Computed values

r²SCAN with HSE06 band edges gives the Cu(i) defect in WO3 [P2_1/c, No. 14] (in the growth that favours it most) (remark: further charges may be stable) a defect formation energy at the valence band maximum (q = +2) of -3.85 eV and a defect formation energy at the valence band maximum (q = +1) of -1.88 eV.
r²SCAN with HSE06 band edges gives the H(i) defect in SnPtCa2O6 [P2_1/c, No. 14] (in the growth that favours it most) a defect formation energy at the valence band maximum (q = +1) of -0.31 eV, a defect formation energy at the valence band maximum (q = 0) of 1.71 eV and a defect formation energy at the valence band maximum (q = -1) of 4.32 eV.
r²SCAN with HSE06 band edges predicts that the Cl(O) defect in DyRbO2 [R-3m, No. 166] (in the growth that favours it most) (remark: further charges may be stable) has a defect formation energy at the valence band maximum (q = 0) of 4.25 eV.
r²SCAN+rVV10 with HSE06 band edges gives the Vac(Sb) defect in AlZnSbTe [R3m, No. 160] (in the growth that favours it most) (remark: further charges may be stable) a defect formation energy at the valence band maximum (q = -3) of 6.62 eV.
r²SCAN with HSE06 band edges gives the C(Si) defect in MgSi2B12 [Pnma, No. 62] (site 4c at 0.08 0.25 0.87, in the growth that favours it most) a defect formation energy at the valence band maximum (q = 0) of 1.76 eV and a defect formation energy at the valence band maximum (q = -1) of 5.37 eV.
r²SCAN with HSE06 band edges predicts that the O(N) defect in AlN [P4_2/mnm, No. 136] (in the growth that favours it most) (remark: further charges may be stable) has a defect formation energy at the valence band maximum (q = +1) of -2.77 eV and a defect formation energy at the valence band maximum (q = -1) of 6.85 eV.
r²SCAN with HSE06 band edges gives the Mg(La) defect in La2Si2O7 [C2/m, No. 12] (in the growth that favours it most) (remark: further charges may be stable) a defect formation energy at the valence band maximum (q = 0) of 2.37 eV and a defect formation energy at the valence band maximum (q = -1) of 4.01 eV.
r²SCAN with HSE06 band edges predicts that the F(Se) defect in SnHgCu2SeS3 [Cm, No. 8] (in the growth that favours it most) has a defect formation energy at the valence band maximum (q = +1) of 0.52 eV, a defect formation energy at the valence band maximum (q = 0) of 1.14 eV and a defect formation energy at the valence band maximum (q = -1) of 1.86 eV.
r²SCAN with HSE06 band edges gives O vacancy in Bi2O2(SeO4) [Ccce] (site 16i at 0.16 0.18 0.41, in equilibrium with the phases into which the crystal would decompose) (remark: further charges may be stable) a defect formation energy at the valence band maximum (q = +2) of -2.05 eV and a defect formation energy at the valence band maximum (q = 0) of 0.23 eV.
r²SCAN with HSE06 band edges gives the Nd(Ca) defect in CaZnC2O6 [R-3, No. 148] (in the growth that favours it most) a defect formation energy at the valence band maximum (q = +1) of -2.25 eV, a defect formation energy at the valence band maximum (q = 0) of 2.94 eV and a defect formation energy at the valence band maximum (q = -1) of 7.87 eV.
r²SCAN with HSE06 band edges gives vanadium on the Cd site in brannerite V2CdO6 (in the growth that favours it most) (remark: further charges may be stable) a defect formation energy at the valence band maximum (q = +3) of -5.75 eV, a defect formation energy at the valence band maximum (q = +2) of -3.75 eV, a defect formation energy at the valence band maximum (q = +1) of -2.01 eV and a defect formation energy at the valence band maximum (q = 0) of 0.66 eV.
r²SCAN+rVV10 with HSE06 band edges predicts that interstitial Sb in ScSbSe3 [R3m] (in the growth that favours it most) (remark: further charges may be stable) has a defect formation energy at the valence band maximum (q = -1) of 2.95 eV, a defect formation energy at the valence band maximum (q = -2) of 3.70 eV and a defect formation energy at the valence band maximum (q = -3) of 5.31 eV.
r²SCAN+rVV10 with HSE06 band edges gives the Vac(Sb) defect in Al2GaSb3 [Cc, No. 9] (site 4a at 0.12 0.08 0.37, in the growth that favours it most) (remark: further charges may be stable) a defect formation energy at the valence band maximum (q = +3) of 3.11 eV, a defect formation energy at the valence band maximum (q = +2) of 3.05 eV, a defect formation energy at the valence band maximum (q = +1) of 2.65 eV, a defect formation energy at the valence band maximum (q = 0) of 3.04 eV, a defect formation energy at the valence band maximum (q = -1) of 3.40 eV and a defect formation energy at the valence band maximum (q = -2) of 4.54 eV.
r²SCAN with HSE06 band edges predicts that Si on Mg's site in high-temperature clinoenstatite (MgSiO3) [C2/c] (site 4e at 0 0.1 0.25, in the growth that favours it most) (remark: further charges may be stable) has a defect formation energy at the valence band maximum (q = +2) of -5.03 eV and a defect formation energy at the valence band maximum (q = 0) of 4.13 eV.
r²SCAN+rVV10 with HSE06 band edges predicts that Te on Cd's site in MgCdTe2 [P3m1] (in the growth that favours it most) has a defect formation energy at the valence band maximum (q = +2) of 0.80 eV, a defect formation energy at the valence band maximum (q = +1) of 1.05 eV, a defect formation energy at the valence band maximum (q = 0) of 1.69 eV, a defect formation energy at the valence band maximum (q = -1) of 3.27 eV and a defect formation energy at the valence band maximum (q = -2) of 4.85 eV.
r²SCAN+rVV10 with HSE06 band edges gives interstitial Sb in BaSb2Se4 [P21/c] (in the growth that favours it most) (remark: further charges may be stable) a defect formation energy at the valence band maximum (q = +3) of -0.30 eV, a defect formation energy at the valence band maximum (q = +2) of 0.53 eV, a defect formation energy at the valence band maximum (q = +1) of 1.07 eV, a defect formation energy at the valence band maximum (q = 0) of 2.15 eV and a defect formation energy at the valence band maximum (q = -1) of 3.10 eV.
r²SCAN with HSE06 band edges gives the Mn(Zn) defect in cation-ordered wurtzite WZn3N4 (site 4b at 0.25 0.33 0.5, in equilibrium with the phases into which the crystal would decompose) a defect formation energy at the valence band maximum (q = +3) of -1.67 eV, a defect formation energy at the valence band maximum (q = -1) of 3.89 eV, a defect formation energy at the valence band maximum (q = -2) of 8.03 eV and a defect formation energy at the valence band maximum (q = -3) of 12.39 eV.
r²SCAN with HSE06 band edges gives the F(i) defect in cubic In2O3 (in the growth that favours it most) (remark: further charges may be stable) a defect formation energy at the valence band maximum (q = +1) of 2.90 eV, a defect formation energy at the valence band maximum (q = 0) of 2.34 eV and a defect formation energy at the valence band maximum (q = -1) of 3.46 eV.
r²SCAN with HSE06 band edges gives the C(P) defect in ordered ZnGe0.5Si0.5P2 [I-4, No. 82] (in the growth that favours it most) a defect formation energy at the valence band maximum (q = 0) of 2.69 eV and a defect formation energy at the valence band maximum (q = -1) of 2.73 eV.
r²SCAN with HSE06 band edges gives the Vac(P) defect in SnBeAsP [I2_12_12_1, No. 24] (in the growth that favours it most) a defect formation energy at the valence band maximum (q = +1) of 1.07 eV, a defect formation energy at the valence band maximum (q = 0) of 1.55 eV and a defect formation energy at the valence band maximum (q = -1) of 2.41 eV.
r²SCAN+rVV10 with HSE06 band edges predicts that the F(S) defect in TlSbP2S6 [P2_1, No. 4] (site 2a at 0.09 0.7 0.23, in the growth that favours it most) has a defect formation energy at the valence band maximum (q = +1) of -0.67 eV and a defect formation energy at the valence band maximum (q = -1) of 2.52 eV.
r²SCAN with HSE06 band edges predicts that the Al(Ge) defect in trigonal K2GeF6 (in the growth that favours it most) (remark: further charges may be stable) has a defect formation energy at the valence band maximum (q = -1) of 3.64 eV.
r²SCAN with HSE06 band edges gives the N(O) defect in NbCuO3 [C2/m, No. 12] (site 4i at 0.13 0 0.44, in the growth that favours it most) (remark: further charges may be stable) a defect formation energy at the valence band maximum (q = 0) of 3.67 eV and a defect formation energy at the valence band maximum (q = -1) of 4.16 eV.
r²SCAN with HSE06 band edges gives Ge on As's site in AuAsO4 [C2/c] (in equilibrium with the phases into which the crystal would decompose) (remark: further charges may be stable) a defect formation energy at the valence band maximum (q = +1) of 3.14 eV, a defect formation energy at the valence band maximum (q = 0) of 2.52 eV and a defect formation energy at the valence band maximum (q = -1) of 4.03 eV.